r2SCAN+U run on CsMo4O4(P3O10)(P2O7)2 [P-1] finished: unit cell volume = 1214 Å³, number of atoms in the cell = 80
MACE-MPA-0 (machine-learned potential) run on Ir4Co6NiPtAl4 [Fmmm] finished: unit cell volume (Z = 4) = 820.5 Å³
PBEsol run on Fr2CuAgS3O [Cm] finished: unit cell volume = 530.8 Å³, number of atoms in the cell = 16
HSE06 run on LiBH4 [Fdd2] finished: unit cell volume (48 atoms) = 450.2 Å³